Crystal, Space group, Case, Method, a-axis lattice thermal conductivity of a single 100 nm grain [W/(m·K)], b-axis κph within one 100 nm crystallite [W/(m·K)], Intragrain lattice thermal conductivity along c for a grain size of 100 nm [W/(m·K)]
VBaN₂, Cmce, at T = 300 K, r2SCAN meta-GGA, 3.5, 1.4, 3.7
Ta₃SBr₇, Cm, at T = 600 K, r2SCAN+rVV10, 2.1, 2.1, 1.2